Simulation summary

Formula; Symmetry; Theory; Remark; Magnetic moment per formula unit [μB]
rhodium chromium arsenide (Rh3CrAs4); Pm; DFT-r2SCAN; other calculations of this phase find no net moment; 1.73
HgCu2GeSeS3; Cm; r2SCAN+rVV10; -; 0.00
Mn4ZnGaN2; P-6m2; DFT-r2SCAN; other calculations of this phase find no net moment; 11.20
Fe8Mn6V3TiSi6; P-3m1; DFT-r2SCAN; -; 5.00
samarium manganese carbide (SmMnC2); Amm2; DFT-r2SCAN; 4f moments left out; 2.49
SnSe; R-3m; rev-vdW-DF2; -; 0.00
molybdenum cobalt boride (Mo2CoB2); Immm; DFT-r2SCAN; -; 0.00
SiTeS; I212121; DFT-r2SCAN; -; 0.00
Ni2Th2B3C2; Cmcm; DFT-r2SCAN; -; 0.00
manganese chromium boride (MnCrB2); Amm2; AM05; other calculations of this phase find no net moment; 2.00
strontium metaborate (SrB2O4); Pbcn; DFT-r2SCAN; -; 0.00
potassium manganese bromide (K2MnBr6); Fm-3m; DFT-PBE; -; 0.00
magnesium nickel bromide (Mg2NiBr6); C2/m; r2SCAN+rVV10; other calculations of this phase find no net moment; 2.00
cesium sodium iron fluoride (Cs2NaFeF6); Fm-3m; DFT-PBE; other calculations of this phase find no net moment; 5.0
Ba2Bi2O5; P21/c; r2SCAN+rVV10; -; 0.00
Li2GeSe3; Cmc21; DFT-r2SCAN; -; 0.00
Mg3Rb2GeP4; C222; r2SCAN+rVV10; -; 0.00
CoGeTeO6; P42nm; DFT-r2SCAN; -; 0.00
MoAlSiO5; Pmc21; DFT-r2SCAN; -; 0.00
intermetallic Nd3CuAl5; P2/m; DFT-r2SCAN; 4f moments left out; 0.00
cobalt nickel germanide (CoNi3Ge4); Pmn21; DFT-r2SCAN; -; 0.00
intermetallic IrIn2; Fm-3m; DFT-r2SCAN; -; 0.00
barium neptunium vanadium oxide (Ba2NpVO6); C2/m; r2SCAN+U; -; 0.00
BaPbBr3Cl; Pmn21; DFT-r2SCAN; -; 0.00